Computed values

1. Y4BiN3 [P63/mmc]: DFT-HSE06 computed energy gap 0.0 eV